[r2SCAN with HSE06 band edges] CrVO4-type InPO4, F substituting for O, on the 8f position with (x, y, z) = (0, 0.25, 0.06) (remark: further charges may be stable): N_unpaired (q = +1) = 0.00, N_unpaired (q = 0) = 1
[r²SCAN] strontium magnesium aluminum germanide (SrMgAl2Ge2) [#164]: CIE L* = 81, color coordinate a* = -1, b* coordinate in CIELAB colour space = -2, C* = 2
[r2SCAN+rVV10 shifted to the HSE06 gap] BiInS [C2/m]: calculated excess of the optical onset over the energy gap = 0.07 eV, photon energy at which the direct absorption coefficient reaches 10 μm⁻¹ = 2.01 eV, linear absorption coefficient (direct transitions, 589 nm) = 12 per μm, limiting efficiency of a 0.5-micrometre-thick solar cell based on the direct absorption spectrum = 28.5 %
[r²SCAN] intermetallic Zr3Ru [#63]: Zr–Ru nearest-neighbor distance = 2.67 Å
[r²SCAN] Ni2Ge [Pnma], dilute As solute (remark: it replaces Ge; with a chemical potential of -0.4 eV for the replaced atom): solution energy referenced to the solute's elemental chemical potential = -0.07 eV
[an optimally tuned hybrid with spin-orbit coupling] double perovskite BiYBa2O6: calculated energy gap = 4.42 eV
[SevenNet-l3i5 (machine-learned potential)] C3Si [#51], (001)-plane biaxial strain: +3% (remark: doubtful: it relaxed to a cell whose proportions differ from the given one's by over 8%): volume = 8.3 Å³/atom
[r2SCAN+rVV10] MnPSe4 [C2/m], at 600 K (remark: metallic, and in good metals electrons carry most of the heat; the lattice part leaves out scattering by electrons, so may be too high): κL along a in a single 100 nm grain = 0.58 W/m-K, b-axis lattice thermal conductivity of a single 100 nm grain = 4.6 W/m-K, phonon thermal conductivity in the c direction inside one 100 nm grain = 5.3 W/m-K
[r2SCAN+rVV10 with HSE06 band edges] intermetallic SrMg2Bi2 [#164], H in an interstitial position, Δμ at the growth limit of lowest defect ΔHf: defect formation energy with EF halfway between the VBM and CBM = 1.35 eV
[r2SCAN+SOC] AlRh [Cmmm]: volume = 13.2 Å³/atom
[r²SCAN] intermetallic LiScNiPb [#216]: Li–Sc nearest-neighbor distance = 2.76 Å, Ni–Pb nearest-neighbor distance = 2.76 Å, Sc–Ni nearest-neighbor distance = 2.76 Å
[r2SCAN+rVV10] PdP4F12 [#217]: P–F nearest-neighbor distance = 1.56 Å, Pd–P nearest-neighbor distance = 2.25 Å
[r2SCAN+U] Al2CoO4 spinel, at a temperature of 300 K: force from third-order IFCs as % of that from second-order IFCs at classical thermal displacements = 12, 100 × τ_4ph⁻¹/τ_total⁻¹ for heat-carrying modes = 3, percentage of lattice thermal conductivity from wave-like tunnelling = 3
[HSE06] SrTeF6 [C2/m]: calculated energy gap = 5.67 eV
[r²SCAN] CrVO4-type TiSiO4: calculated density = 3.55 g/cc, E_hull (compound itself excluded from the hull) = 139 meV atom⁻¹, E_coh = 6.47 eV atom⁻¹
[r²SCAN] Ca6ZrSe2S6 [Fm-3m]: lowest optical phonon frequency at Γ (imaginary shown as negative) = 98.12 cm^-1